Simulation summary

## CaAlSiH [P3m1]
r2SCAN meta-GGA results
remark: signs depend on the cell's orientation
ions' part of the Pockels coefficient (r33): 0.73 pm/V
ions' part of the Pockels coefficient (r51): 0.80 pm/V
ions' part of the Pockels coefficient (r22): 0.75 pm/V
ions' part of the Pockels coefficient (r13): 1.03 pm/V

## Y4Zr3O12 [P1, No. 1]
r2SCAN meta-GGA results
remark: signs depend on the cell's orientation
ions' part of the Pockels coefficient (r11): 1.55 pm/V
ions' part of the Pockels coefficient (r13): -1.19 pm/V
ions' part of the Pockels coefficient (r53): 1.14 pm/V
ions' part of the Pockels coefficient (r12): 0.91 pm/V
ions' part of the Pockels coefficient (r22): 0.88 pm/V
ions' part of the Pockels coefficient (r23): -0.92 pm/V

## ordered Ge0.1875Si0.8125 [P1, No. 1]
r2SCAN meta-GGA results
remark: signs depend on the cell's orientation
ions' part of the Pockels coefficient (r33): 0.00 pm/V
ions' part of the Pockels coefficient (r22): 0.00 pm/V
ions' part of the Pockels coefficient (r11): -0.01 pm/V
ions' part of the Pockels coefficient (r43): 0.00 pm/V
ions' part of the Pockels coefficient (r32): -0.01 pm/V
ions' part of the Pockels coefficient (r13): 0.00 pm/V

## MgTa2O6 [P321, No. 150]
r2SCAN meta-GGA results
remark: signs depend on the cell's orientation
ions' part of the Pockels coefficient (r41): 0.81 pm/V
ions' part of the Pockels coefficient (r11): 0.72 pm/V